DFT results

We ran r²SCAN on wurtzite BeS in P63mc and found that its average electron effective mass is 0.42 m₀. When NaCaScF₆ in P4₂nm, no. 102 is calculated with r²SCAN, the average electron effective mass is 22.00 m₀.